- Ir2TiMg (Fm-3m, no. 225): DFT-LDA unit cell volume (16 atoms) 224.6 Å³
- Ni2MgO3 (P-3m1, no. 164): DFT (PBEsol) volume of the conventional unit cell 54.38 Å³, number of atoms in the cell 6, volume per atom 9.063 Å³
- ZnAg6Sb (P-1, no. 2): r2SCAN meta-GGA volume of the conventional unit cell (Z = 1) 150.3 Å³
- CsRb3K2Tl2Te4 (Pm): r2SCAN+SOC unit cell volume 562.2 Å³, number of atoms in the cell 12